Simulation summary

| Compound | Space group | Functional | Result |
|---|---|---|---|
| Al19 Cr1 O30 | P1 | r2SCAN+U | upper-bound estimate of the polarization reversal barrier E_b 198 meV atom⁻¹; polar double-well depth (upper bound) 52.4 meV atom⁻¹; upper bound on the theoretical polarization switching field 108 MV/cm; total-energy difference E(nonpolar reference) − E(polar) 52.4 meV atom⁻¹ |
| C5H8O5 | C2 | r2SCAN+rVV10 | upper-bound estimate of the polarization reversal barrier E_b 387 meV atom⁻¹; upper bound on the theoretical polarization switching field 53.7 MV/cm; total-energy difference E(nonpolar reference) − E(polar) 387 meV atom⁻¹ |
| InB3O6 | C2 | DFT (r2SCAN) | upper-bound estimate of the polarization reversal barrier E_b 610 meV atom⁻¹; upper bound on the theoretical polarization switching field 189 MV/cm; total-energy difference E(nonpolar reference) − E(polar) 610 meV atom⁻¹ |
| Mg1 O6 Sc2 V1 | P1 | r2SCAN+U | upper-bound estimate of the polarization reversal barrier E_b 131 meV atom⁻¹ |
| B3 Ca1 H1 O6 | Pna21 | DFT (r2SCAN) | upper-bound estimate of the polarization reversal barrier E_b 226 meV atom⁻¹; polar double-well depth (upper bound) 204 meV atom⁻¹; upper bound on the theoretical polarization switching field 390 MV/cm; total-energy difference E(nonpolar reference) − E(polar) 204 meV atom⁻¹ |
| Ge2TeSe | R3m | r2SCAN+rVV10 | upper-bound estimate of the polarization reversal barrier E_b 50.5 meV atom⁻¹; polar double-well depth (upper bound) -11.9 meV atom⁻¹; upper bound on the theoretical polarization switching field 13.2 MV/cm; total-energy difference E(nonpolar reference) − E(polar) -11.9 meV atom⁻¹ |